We ran r2SCAN+rVV10 on Ta3As2O10F (space group R3) and found that its ρ_calc is 6.25 g/cm³ and its cohesive energy is 6.30 eV per atom.
We ran r2SCAN+rVV10 on SrPtBr6 (space group R-3m) and found that its ρ_calc is 4.88 g/cm³, its energy above the convex hull of competing phases is 68 meV per atom and its cohesive energy is 3.18 eV per atom.
When HfZrSiO6 (space group C2) is calculated with DFT-PBE, the ρ_calc is 5.99 g/cm³ and the cohesive energy is 7.18 eV per atom.
When CaSiH (space group R-3m) is calculated with DFT-r2SCAN, the ρ_calc is 2.15 g/cm³, the cohesive energy is 3.56 eV per atom and the DOS at the Fermi level is 0.129 per eV per atom.
When SrCrHO2 (space group P4/mmm) is calculated with DFT-PBE, the ρ_calc is 5.15 g/cm³, the energy above the convex hull of competing phases is -18 meV per atom, the cohesive energy is 4.68 eV per atom and the DOS at the Fermi level is 0.30 per eV per atom.
Experiment gives ZnIn2S4 ((III)a layered polytype, R3m) a density of 4.38 g/cm³. When hexagonal indium zinc sulfide (space group P3m1) is calculated with DFT-r2SCAN, the ρ_calc is 4.33 g/cm³, the energy above the convex hull of competing phases is 68 meV per atom and the cohesive energy is 3.34 eV per atom.
We ran DFT-r2SCAN on BaCdAu2(CN)6 (space group P1) and found that its ρ_calc is 4.09 g/cm³, its energy above the convex hull of competing phases is 314 meV per atom and its cohesive energy is 5.23 eV per atom.
When ScTiFe2Co2 (space group Imm2) is calculated with DFT-PBE, the ρ_calc is 6.71 g/cm³, the energy above the convex hull of competing phases is 25 meV per atom, the cohesive energy is 5.18 eV per atom and the DOS at the Fermi level is 0.89 per eV per atom.
When La2CoGaO6 (space group P21/m) is calculated with r2SCAN+U, the ρ_calc is 7.33 g/cm³ and the energy above the convex hull of competing phases is 1 meV per atom.
We ran DFT-r2SCAN on NaSn (space group Cmcm) and found that its ρ_calc is 4.24 g/cm³, its energy above the convex hull of competing phases is 50 meV per atom, its cohesive energy is 2.38 eV per atom and its DOS at the Fermi level is 0.25 per eV per atom.
We ran DFT-r2SCAN on Ba3MnFe2O9 (space group P-6m2) and found that its ρ_calc is 6.33 g/cm³, its energy above the convex hull of competing phases is 9 meV per atom and its cohesive energy is 5.32 eV per atom.
We ran r2SCAN+rVV10 on Pb2CuF6 (space group P21/c) and found that its ρ_calc is 8.02 g/cm³, its energy above the convex hull of competing phases is -23 meV per atom and its cohesive energy is 4.11 eV per atom.
As measured, unstrained TaC (cubic, Fm-3m) has a density of 14.5 g/cm³ (293 K). When rock-salt tantalum monocarbide (space group Fm-3m) (+0.8% equibiaxial strain in (001)) is calculated with DFT-PBEsol, the ρ_calc is 14.45 g/cm³, the mean nearest-neighbour distance is 2.214 Å, the distance from carbon to the closest atom in its first coordination shell is 2.214 Å, the longest C–X distance (X = first-shell neighbor) is 2.238 Å and the out-of-plane strain ε⊥ for the (001) orientation is -0.286 %.
When AgCr2Te3I (space group R-3m) is calculated with DFT-r2SCAN, the ρ_calc is 6.07 g/cm³, the energy above the convex hull of competing phases is 41 meV per atom, the cohesive energy is 2.94 eV per atom and the DOS at the Fermi level is 0.18 per eV per atom.
When MgGeN2 (Pna21) is measured, the density is 4.41 g/cm³ (X-ray density, X-ray powder diffraction). We ran DFT-r2SCAN on MgGeN2 (space group I-42d) and found that its ρ_calc is 4.43 g/cm³, its energy above the convex hull of competing phases is 27 meV per atom and its cohesive energy is 4.50 eV per atom.
We ran r2SCAN+D4 on (BCl3)(BrCl) (space group Cm) and found that its ρ_calc is 2.15 g/cm³.
When LiPd7 (space group Fm-3m) is calculated with DFT-r2SCAN, the ρ_calc is 10.70 g/cm³, the energy above the convex hull of competing phases is -18 meV per atom, the cohesive energy is 3.95 eV per atom and the DOS at the Fermi level is 1.12 per eV per atom.
When RbLiGd2O4 (space group Cmcm) is calculated with DFT-PBE, the ρ_calc is 6.30 g/cm³, the energy above the convex hull of competing phases is -15 meV per atom and the cohesive energy is 5.53 eV per atom.
When KSbO2 (space group Ama2) is calculated with r2SCAN+rVV10, the ρ_calc is 3.82 g/cm³, the energy above the convex hull of competing phases is 136 meV per atom and the cohesive energy is 3.91 eV per atom.
When U4Pd7Ga6 (space group Im-3m) is calculated with DFT-PBE, the ρ_calc is 10.93 g/cm³, the energy above the convex hull of competing phases is 136 meV per atom, the cohesive energy is 4.29 eV per atom and the DOS at the Fermi level is 1.78 per eV per atom.
Experimentally, MoO3 (Pnma) has a density of 4.69 g/cm³ (298 K). Experimentally, MoO3 (orthorhombic, Pnma) has a cohesive energy of 2136 kJ/mol (atomization energy at 0 K). We ran r2SCAN+rVV10 on MoO3 (space group P1) and found that its ρ_calc is 4.67 g/cm³, its energy above the convex hull of competing phases is 38 meV per atom and its cohesive energy is 5.69 eV per atom.
When zinc squarate (space group I-4) is calculated with DFT-r2SCAN, the ρ_calc is 2.72 g/cm³, the energy above the convex hull of competing phases is 377 meV per atom and the cohesive energy is 5.54 eV per atom.
When Ag3F8 (space group P-1) is calculated with DFT-r2SCAN, the ρ_calc is 4.75 g/cm³ and the cohesive energy is 2.63 eV per atom.
Experimentally, NbC (NaCl type, Fm-3m) has a cohesive energy of 8.16 eV per atom. Experimentally, NbC (cubic, Fm-3m) has a density of 7.82 g/cm³ (298 K). We ran DFT-r2SCAN on niobium(IV) carbide (space group P63/mmc) and found that its ρ_calc is 7.34 g/cm³, its cohesive energy is 7.28 eV per atom and its DOS at the Fermi level is 0.419 per eV per atom.
When LaNiP (space group P-6m2) is calculated with r2SCAN+rVV10, the ρ_calc is 6.67 g/cm³, the energy above the convex hull of competing phases is 20 meV per atom, the cohesive energy is 5.49 eV per atom and the DOS at the Fermi level is 0.42 per eV per atom.
When Mn3Se4 (space group Fd-3m) is calculated with DFT-r2SCAN, the ρ_calc is 5.08 g/cm³, the energy above the convex hull of competing phases is 29 meV per atom, the cohesive energy is 3.63 eV per atom and the DOS at the Fermi level is 0.39 per eV per atom.
We ran DFT-PBEsol on InAl2N3 (space group I-4m2) and found that its ρ_calc is 4.872 g/cm³, its mean nearest-neighbour distance is 1.947 Å, its lattice parameter a is 3.233 Å, its c-axis length is 13.74 Å and its average of the 4 shortest interatomic distances from the In site is 2.131 Å.
Experimentally, Sr2MnMoO6 ((NH4)3FeF6 type, Fm-3m) has a density of 5.516 g/cm³ (X-ray density). We ran DFT-r2SCAN on Sr2MnMoO6 (space group P21/c) and found that its ρ_calc is 5.53 g/cm³, its energy above the convex hull of competing phases is -7 meV per atom and its cohesive energy is 5.63 eV per atom.
We ran DFT-PBE on KRh2In4 (space group P4/mmm) and found that its ρ_calc is 6.28 g/cm³, its energy above the convex hull of competing phases is 122 meV per atom, its cohesive energy is 3.26 eV per atom and its DOS at the Fermi level is 0.49 per eV per atom.
When TaNbC (space group P213) is calculated with DFT-PBE, the ρ_calc is 11.55 g/cm³, the energy above the convex hull of competing phases is 264 meV per atom, the cohesive energy is 7.96 eV per atom and the DOS at the Fermi level is 0.27 per eV per atom.
When Bi2Sn2Se2S3 (space group Pnma) is calculated with r2SCAN+rVV10, the ρ_calc is 6.11 g/cm³, the energy above the convex hull of competing phases is 47 meV per atom and the cohesive energy is 3.39 eV per atom.
When NiMnS2 (space group P-3m1) is calculated with DFT-r2SCAN, the ρ_calc is 4.54 g/cm³ and the cohesive energy is 4.10 eV per atom.